Calculated properties

With DFT-r2SCAN, we obtain for CuInSn (#12) a volume of the unit cell (12 atoms) of 253.8 Å³ and a volume per atom of 21.15 Å³. Calculations on MgPb4S4Se (#12) with r2SCAN+rVV10 yield a volume of the unit cell (Z = 2) of 502.3 Å³. With MACE-MPA-0 (machine-learned potential), we obtain for L12 ScAl3 (Pm-3m) a volume of the unit cell (Z = 1) of 69.19 Å³. Calculations on La2RuN3 (#71) with DFT-r2SCAN yield a volume of the unit cell of 186.4 Å³ and a number of atoms in the cell of 12. With DFT-r2SCAN, we obtain for Rh2IrPt (#166) a volume of the unit cell (hexagonal axes) of 170.9 Å³ and a number of formula units Z of 3. With DFT-r2SCAN, we obtain for L12 VNi3 (#221) a volume of the unit cell (4 atoms) of 44.00 Å³ and a volume per atom of 11.00 Å³. With MACE-MPA-0 (machine-learned potential), we obtain for YAu3Ga2 (#12) a volume of the unit cell (24 atoms) of 468.3 Å³. Calculations on CuSO4·5H2O (P-1) with rVV10 yield a volume of the unit cell (Z = 2) of 362.0 Å³ and a volume per atom of 8.620 Å³. With DFT-PBE, we obtain for KSrCl3 (#127) a volume of the unit cell of 340.9 Å³ and a number of atoms in the cell of 10. With r2SCAN+rVV10, we obtain for Rb3Re2OBr10 (#139) a volume of the unit cell of 1003 Å³ and a number of atoms in the cell of 32. With r2SCAN+D3(BJ), we obtain for BeZnSeTe (#25) a volume of the unit cell of 88.97 Å³ and a number of formula units Z of 1. Calculations on LaY3Rh4 (#8) with DFT-PBEsol yield a volume of the unit cell of 335.0 Å³, a number of atoms in the cell of 16 and a volume per atom of 20.94 Å³. With DFT-r2SCAN, we obtain for Ta3P4 (Imm2) a volume of the unit cell (Z = 2) of 226.7 Å³ and a volume per atom of 16.19 Å³. With PET-OMAD-S (machine-learned potential), we obtain for rock-salt BaO (Fm-3m) a volume of the unit cell of 167.3 Å³ and a number of atoms in the cell of 8. Calculations on Ti2ON (#166) with DFT-r2SCAN yield a volume of the unit cell (hexagonal axes, Z = 3) of 116.2 Å³ and a volume per atom of 9.680 Å³. With DFT-r2SCAN, we obtain for Pd2AgH2 (#156) a volume of the unit cell of 55.15 Å³ and a number of formula units Z of 1. With MS2, we obtain for alpha-Li3N a volume of the unit cell of 42.56 Å³ and a number of formula units Z of 1. Calculations on PdPtB (#43) with DFT-r2SCAN yield a volume of the unit cell (Z = 16) of 610.1 Å³. Calculations on LaRh2Sn (P63/mmc) with DFT-r2SCAN yield a volume of the unit cell (Z = 2) of 169.1 Å³. Calculations on ZrIr5AuAl3 (I4/mmm) with DFT-r2SCAN yield a volume of the unit cell (40 atoms) of 585.6 Å³ and a volume per atom of 14.64 Å³. Calculations on VFe2S4 (#8) with DFT-r2SCAN (remark: doubtful: the cells may be in different spin or electronic states, so their differences needn't come from the stated change) yield a volume of the unit cell of 194.2 Å³ and a number of formula units Z of 2. Calculations on TiIr3O8 (#71) with DFT-r2SCAN yield a volume of the unit cell of 254.9 Å³ and a number of formula units Z of 2. Calculations on BiSnI5 (#12) with r2SCAN+rVV10 yield a volume of the unit cell of 1183 Å³ and a number of atoms in the cell of 28. With DFT-r2SCAN, we obtain for Co2Pt5Ni5 (#12) a volume of the unit cell of 306.6 Å³ and a number of atoms in the cell of 24. With DFT-PBEsol, we obtain for CsRb2Na3Sb2 (#166) a volume of the unit cell (hexagonal axes) of 1007 Å³ and a number of formula units Z of 3. With r2SCAN+rVV10, we obtain for InSbS (C2/m) a volume of the unit cell (12 atoms) of 353.6 Å³ and a volume per atom of 29.47 Å³. Calculations on Ni2Si (#225) with DFT-HSE06 yield a volume of the unit cell of 144.4 Å³ and a number of atoms in the cell of 12. With r2SCAN+SOC, we obtain for Sn2PbSi (#156) a volume of the unit cell of 259.4 Å³, a number of formula units Z of 2 and a volume per atom of 32.42 Å³. Calculations on NH4InBr2 (Pmm2) with r2SCAN+rVV10 yield a volume of the unit cell of 126.6 Å³ and a number of formula units Z of 1. Calculations on HFeSe2 (#58) with DFT (LDA) yield a volume of the unit cell (8 atoms) of 106.3 Å³. With DFT-PBEsol, we obtain for PbS2 (#140) a volume of the unit cell (12 atoms) of 275.1 Å³. With PET-MAD-S 1.6 (machine-learned potential), we obtain for Cu2NI (I-4m2) a volume of the unit cell (Z = 2) of 158.6 Å³.